Computed values

* orthorhombic Sn6NiEr2 (space group No. 65): r²SCAN imaginary part of the interband dielectric function at 0.5 eV 55, imaginary part of the interband dielectric function at 0.75 eV 50, imaginary part of the interband dielectric function at 1 eV 33, imaginary part of the interband dielectric function at 1.25 eV 30, imaginary part of the interband dielectric function at 1.5 eV 32, imaginary part of the interband dielectric function at 2 eV 23
* Mg3Au2Zn4 (space group C2/m): r²SCAN imaginary part of the interband dielectric function at 3 eV 9.4, imaginary part of the interband dielectric function at 5 eV 2.6
* orthorhombic Al4CoPr (space group No. 51): r²SCAN imaginary part of the interband dielectric function at 0.5 eV 21, imaginary part of the interband dielectric function at 0.75 eV 22, imaginary part of the interband dielectric function at 1 eV 30, imaginary part of the interband dielectric function at 1.25 eV 46, imaginary part of the interband dielectric function at 1.5 eV 40, imaginary part of the interband dielectric function at 2 eV 23
* Cu2BS3 (space group Cc): r²SCAN imaginary part of the interband dielectric function at 3 eV 0.16, imaginary part of the interband dielectric function at 5 eV 8.1
* Y2MgAu3Al4 (space group P-4m2): r²SCAN imaginary part of the interband dielectric function at 0.5 eV 60, imaginary part of the interband dielectric function at 0.75 eV 39, imaginary part of the interband dielectric function at 1 eV 22, imaginary part of the interband dielectric function at 1.25 eV 14, imaginary part of the interband dielectric function at 1.5 eV 11, imaginary part of the interband dielectric function at 2 eV 12
* monoclinic SnCu2Na2S4 (space group No. 12): r²SCAN imaginary part of the interband dielectric function at 3 eV 1.5, imaginary part of the interband dielectric function at 5 eV 6.9
* orthorhombic MoV (space group No. 74): r²SCAN imaginary part of the interband dielectric function at 0.5 eV 88, imaginary part of the interband dielectric function at 0.75 eV 73, imaginary part of the interband dielectric function at 1 eV 49, imaginary part of the interband dielectric function at 1.25 eV 39, imaginary part of the interband dielectric function at 1.5 eV 32, imaginary part of the interband dielectric function at 2 eV 28
* La3Ir4Sn4 (space group I-43m): r²SCAN imaginary part of the interband dielectric function at 0.5 eV 22, imaginary part of the interband dielectric function at 0.75 eV 15, imaginary part of the interband dielectric function at 1 eV 18, imaginary part of the interband dielectric function at 1.25 eV 26, imaginary part of the interband dielectric function at 1.5 eV 27, imaginary part of the interband dielectric function at 2 eV 25
* orthorhombic Cr2B (space group No. 62): r²SCAN imaginary part of the interband dielectric function at 3 eV 25, imaginary part of the interband dielectric function at 5 eV 11
* tetragonal Bi2Sc4O (space group No. 139): r²SCAN imaginary part of the interband dielectric function at 0.5 eV 44, imaginary part of the interband dielectric function at 0.75 eV 39, imaginary part of the interband dielectric function at 1 eV 19, imaginary part of the interband dielectric function at 1.25 eV 15, imaginary part of the interband dielectric function at 1.5 eV 13, imaginary part of the interband dielectric function at 2 eV 7.8
* orthorhombic Au2Pd6Ti (space group No. 69): r²SCAN imaginary part of the interband dielectric function at 0.5 eV 54, imaginary part of the interband dielectric function at 0.75 eV 35, imaginary part of the interband dielectric function at 1 eV 37, imaginary part of the interband dielectric function at 1.25 eV 39, imaginary part of the interband dielectric function at 1.5 eV 39, imaginary part of the interband dielectric function at 2 eV 29
* orthorhombic CoCs2Br4Cl2 (space group No. 71): r²SCAN+U+rVV10 imaginary part of the interband dielectric function at 0.5 eV 13, imaginary part of the interband dielectric function at 0.75 eV 6.7, imaginary part of the interband dielectric function at 1 eV 4.9, imaginary part of the interband dielectric function at 1.25 eV 1.8, imaginary part of the interband dielectric function at 1.5 eV 0.68, imaginary part of the interband dielectric function at 2 eV 0.40
* cubic ZnRhNbMg (space group No. 216): r²SCAN imaginary part of the interband dielectric function at 3 eV 10, imaginary part of the interband dielectric function at 5 eV 9.2
* orthorhombic GaAgSr3 (space group No. 63): r²SCAN+rVV10 imaginary part of the interband dielectric function at 0.5 eV 66, imaginary part of the interband dielectric function at 0.75 eV 33, imaginary part of the interband dielectric function at 1 eV 24, imaginary part of the interband dielectric function at 1.25 eV 19, imaginary part of the interband dielectric function at 1.5 eV 15, imaginary part of the interband dielectric function at 2 eV 8.1
* trigonal Ag3Pd2Mg4 (space group No. 164): r²SCAN imaginary part of the interband dielectric function at 3 eV 8.0, imaginary part of the interband dielectric function at 5 eV 3.4
* La6SiAs2Se3 (space group C2/m): r²SCAN+rVV10 imaginary part of the interband dielectric function at 0.5 eV 1.6, imaginary part of the interband dielectric function at 0.75 eV 0.91, imaginary part of the interband dielectric function at 1 eV 1.5, imaginary part of the interband dielectric function at 1.25 eV 3.5, imaginary part of the interband dielectric function at 1.5 eV 4.7, imaginary part of the interband dielectric function at 2 eV 4.1
* cubic Ir5CuS8 (space group No. 216): r²SCAN imaginary part of the interband dielectric function at 3 eV 15, imaginary part of the interband dielectric function at 5 eV 8.4
* Sc3VRu4 (space group P4/mmm): r²SCAN imaginary part of the interband dielectric function at 3 eV 21, imaginary part of the interband dielectric function at 5 eV 13
* monoclinic Ba6SbS2Cl3 (space group No. 12): r²SCAN+rVV10 imaginary part of the interband dielectric function at 3 eV 2.1, imaginary part of the interband dielectric function at 5 eV 3.6
* hexagonal Lu5Ge3 (space group No. 193): r²SCAN imaginary part of the interband dielectric function at 3 eV 16, imaginary part of the interband dielectric function at 5 eV 7.1
* Zr3NiIr2Zn2In (space group Amm2): r²SCAN imaginary part of the interband dielectric function at 3 eV 14, imaginary part of the interband dielectric function at 5 eV 10
* orthorhombic PdRh2W (space group No. 59): r²SCAN imaginary part of the interband dielectric function at 0.5 eV 65, imaginary part of the interband dielectric function at 0.75 eV 66, imaginary part of the interband dielectric function at 1 eV 51, imaginary part of the interband dielectric function at 1.25 eV 45, imaginary part of the interband dielectric function at 1.5 eV 36, imaginary part of the interband dielectric function at 2 eV 36
* orthorhombic MoHfGe (space group No. 62): r²SCAN imaginary part of the interband dielectric function at 3 eV 19, imaginary part of the interband dielectric function at 5 eV 11
* tetragonal In3AgY4 (space group No. 123): r²SCAN imaginary part of the interband dielectric function at 0.5 eV 32, imaginary part of the interband dielectric function at 0.75 eV 29, imaginary part of the interband dielectric function at 1 eV 35, imaginary part of the interband dielectric function at 1.25 eV 31, imaginary part of the interband dielectric function at 1.5 eV 26, imaginary part of the interband dielectric function at 2 eV 21